With r2SCAN + spin-orbit coupling, we obtain for BiTlNaRb (No. 160) a valence spin splitting of 460 meV and a conduction spin splitting of 170 meV. With r2SCAN + spin-orbit coupling, we obtain for ordered Ba₀.₅Ca₀.₅O₂ (No. 2) a valence spin splitting of 0.00 meV, a valence spin splitting coefficient α of 0.00 eV Å, a conduction spin splitting of 0.00 meV and a conduction spin splitting coefficient α of 0.00 eV Å. Calculations on La₄O₄BrCl₃ (No. 99) with r2SCAN + spin-orbit coupling yield a valence spin splitting of 0.00 meV and a conduction spin splitting of 0.00 meV. With r2SCAN + spin-orbit coupling, we obtain for BaH₂ (No. 194) a valence spin splitting of 0.00 meV, a valence spin splitting coefficient α of 0.00 eV Å, a conduction spin splitting of 0.00 meV and a conduction spin splitting coefficient α of 0.00 eV Å. With r2SCAN + spin-orbit coupling, we obtain for Ce3As2N2 (C2/m) a valence spin splitting of 0.00 meV, a valence spin splitting coefficient α of 0.00 eV Å, a conduction spin splitting of 0.00 meV and a conduction spin splitting coefficient α of 0.00 eV Å. With r2SCAN + spin-orbit coupling, we obtain for ZnLaKS₃ (No. 62) a valence spin splitting of 0.00 meV, a valence spin splitting coefficient α of 0.00 eV Å, a conduction spin splitting of 0.00 meV and a conduction spin splitting coefficient α of 0.00 eV Å. With r2SCAN + spin-orbit coupling, we obtain for BeMg₂Cl₆ (No. 15) a valence spin splitting of 0.00 meV, a valence spin splitting coefficient α of 0.00 eV Å, a conduction spin splitting of 0.00 meV and a conduction spin splitting coefficient α of 0.00 eV Å. With r2SCAN + spin-orbit coupling, we obtain for PaCsI₆ (No. 166) a valence spin splitting of 0.00 meV, a valence spin splitting coefficient α of 0.00 eV Å, a conduction spin splitting of 0.00 meV and a conduction spin splitting coefficient α of 0.00 eV Å. With r2SCAN + spin-orbit coupling, we obtain for SrP₂F₁₂ (No. 115) a valence spin splitting of 0.00 meV and a conduction spin splitting of 0.00 meV. Calculations on SrSHBr (No. 186) with r2SCAN + spin-orbit coupling yield a valence spin splitting of 0.00 meV and a conduction spin splitting of 0.00 meV. With r2SCAN + spin-orbit coupling, we obtain for KCaAlF6 (Imma) a valence spin splitting of 0.00 meV, a valence spin splitting coefficient α of 0.00 eV Å, a conduction spin splitting of 0.00 meV and a conduction spin splitting coefficient α of 0.00 eV Å. Calculations on SnSrS₃ (No. 62) with r2SCAN + spin-orbit coupling yield a valence spin splitting of 0.00 meV, a valence spin splitting coefficient α of 0.00 eV Å, a conduction spin splitting of 0.00 meV and a conduction spin splitting coefficient α of 0.00 eV Å. With r2SCAN + spin-orbit coupling, we obtain for ScKCs₂Br₆ (No. 225) a valence spin splitting of 0.00 meV, a valence spin splitting coefficient α of 0.00 eV Å, a conduction spin splitting of 0.00 meV and a conduction spin splitting coefficient α of 0.00 eV Å. Calculations on Cu₂Ba₂SeSF₂ (No. 99) with r2SCAN + spin-orbit coupling yield a valence spin splitting of 0.00 meV and a conduction spin splitting of 0.00 meV. With r2SCAN + spin-orbit coupling, we obtain for LaBSe₃ (No. 33) a valence spin splitting of 0.00 meV, a valence spin splitting coefficient α of 0.05 eV Å and a conduction spin splitting of 29 meV. Calculations on CsRbK2OBr2 (I4mm) with r2SCAN + spin-orbit coupling yield a valence spin splitting of 0.00 meV and a conduction spin splitting of 0.00 meV.